* Ca1 Zn6 Zr2 (P6/mmm, No. 191): r²SCAN net magnetisation per formula unit 0.00 μ_B
* I8 Si3 Y8 (R-3m, No. 166): GGA-PBE net magnetisation per formula unit 0.00 μ_B